Simulation summary

At the r2SCAN+rVV10 level, ScAg3Sb2 (P-3m1) shows a D_calc of 7.99 g/cm^3, an E_compound − E_competing phases of 113 meV/atom, a cohesive energy per atom of 3.48 eV/atom and a D(EF) of 0.08 per eV per atom.
According to DFT-r2SCAN, LaSrC₄ (P4/mmm) has a D_calc of 4.27 g/cm^3, a cohesive energy per atom of 6.23 eV/atom and a D(EF) of 0.25 per eV per atom.